Calculated properties

rhombohedral TlYTe2 (R-3m) | r²SCAN+rVV10 | unit cell volume (hexagonal axes): 409.3 Å³ | number of formula units Z: 3 | volume per atom: 34.11 Å³